Calculated properties

HgBSe in No. 166 | r2SCAN+rVV10 | magnetic moment per formula unit 0.00 μB
Ti2Pd2In in No. 127 | DFT (r2SCAN) | magnetic moment per formula unit 0.00 μB
LuCd2InS4 in No. 164 | hybrid DFT (HSE06) | magnetic moment per formula unit 0.00 μB
FeCo2PtN in No. 123 | TPSS | magnetic moment per formula unit 6.28 μB
Ca2RhH7 in No. 44 | DFT (r2SCAN) | magnetic moment per formula unit 0.00 μB
Co5Al7 in Amm2 | DFT (r2SCAN) (remark: another spin order may be lower) | magnetic moment per formula unit 3.01 μB
LiGdHg22Cd8S32 in No. 111 | r2SCAN+rVV10 (remark: the magnetic order is undecided) | magnetic moment per formula unit 7.00 μB
GaMo3N5 in No. 11 | DFT (r2SCAN) | magnetic moment per formula unit 0.00 μB
MnFeCrO4 in Imma | DFT (r2SCAN) | magnetic moment per formula unit 3.00 μB
Ba2Eu2InGa3Al4 in No. 107 | DFT (r2SCAN) (remark: another spin order may be lower) | magnetic moment per formula unit 14.04 μB
MnPtZn in P63/mmc | DFT (r2SCAN) | magnetic moment per formula unit 0.00 μB
CaMg2 in No. 139 | DFT (r2SCAN) | magnetic moment per formula unit 0.00 μB
ZrNi4Zn in F-43m | DFT (r2SCAN) | magnetic moment per formula unit 0.00 μB
Sc2Zr3MoN6 in No. 12 | DFT (PBEsol) | magnetic moment per formula unit 0.00 μB
Nd3NiGa10 in No. 47 | DFT (r2SCAN) (remark: 4f moments left out) | magnetic moment per formula unit 0.00 μB
MnIr3 in No. 194 | DFT (r2SCAN) | magnetic moment per formula unit 0.00 μB
BeAl2Te4 in No. 121 | r2SCAN+rVV10 | magnetic moment per formula unit 0.00 μB
ZnScGaS4 in I-4 | DFT (r2SCAN) | magnetic moment per formula unit 0.00 μB
Cu2InSbO6 in No. 146 | TASK (remark: another spin order may be lower) | magnetic moment per formula unit 2.0 μB
ZrGa3 in No. 221 | DFT (r2SCAN) | magnetic moment per formula unit 0.00 μB
K2FeTiSe4 in No. 13 | DFT (r2SCAN) | magnetic moment per formula unit 0.00 μB
Y3O in No. 182 | DFT (r2SCAN) | magnetic moment per formula unit 0.00 μB
Li4Ni3Pd3Nb2O16 in No. 8 | r2SCAN+U | magnetic moment per formula unit 0.00 μB
Zr4B2SbTe in P-6m2 | r2SCAN+rVV10 | magnetic moment per formula unit 0.00 μB